Calculated properties

r2SCAN meta-GGA predicts that Sc5Pt9Si7 in No. 174 has a unit cell volume (21 atoms) of 334.7 Å³ and a volume per atom of 15.94 Å³.
r2SCAN meta-GGA predicts that HfTa4C5 in No. 87 has a conventional cell volume of 226.6 Å³ and a number of formula units Z of 2.
SevenNet-l3i5 (machine-learned potential) gives CuAlF4 in No. 65 a unit cell volume of 150.1 Å³, a number of atoms in the cell of 12 and a volume per atom of 12.51 Å³.
r2SCAN meta-GGA predicts that kesterite Cu2BeSnSe4 has a conventional cell volume of 344.6 Å³, a number of atoms in the cell of 16 and a volume per atom of 21.54 Å³.
r2SCAN+rVV10 predicts that La8As3Se4 in No. 12 has a conventional cell volume (30 atoms) of 904.8 Å³.
r2SCAN meta-GGA predicts that La2Y3Pd2 in C2/m has a unit cell volume of 400.7 Å³ and a number of atoms in the cell of 14.
DFT (PBE) predicts that LiBa2AgAs2 in P-6m2 has a unit cell volume (6 atoms) of 167.5 Å³ and a volume per atom of 27.91 Å³.
HSE06 hybrid DFT gives Zn3Cd3S4Se2 in No. 1 a volume of the unit cell (12 atoms) of 284.4 Å³.
r2SCAN meta-GGA gives Pd2Si in No. 225 a unit cell volume of 183.8 Å³, a number of atoms in the cell of 12 and a volume per atom of 15.32 Å³.
r2SCAN meta-GGA gives Au3ZnGa2 in No. 59 a volume of the unit cell (Z = 2) of 202.9 Å³.
mBEEF predicts that LiCl in No. 194 has a unit cell volume of 77.22 Å³ and a number of formula units Z of 2.
r2SCAN meta-GGA gives GaSn7 in No. 215 a unit cell volume of 268.7 Å³, a number of formula units Z of 1 and a volume per atom of 33.59 Å³.
r2SCAN+rVV10 gives Sc2Zr2OSe6 in No. 12 a unit-cell volume (Z = 2) of 517.2 Å³.
r2SCAN meta-GGA gives Cs2TlH2 in P4/nmm a unit cell volume (10 atoms) of 321.4 Å³.
AM05 gives MgYAu2Cd2 in No. 164 a cell volume of 123.7 Å³ and a number of formula units Z of 1.
r2SCAN meta-GGA predicts that CaPd2P4 in No. 139 has a volume of the conventional unit cell (Z = 2) of 265.2 Å³ and a volume per atom of 18.94 Å³.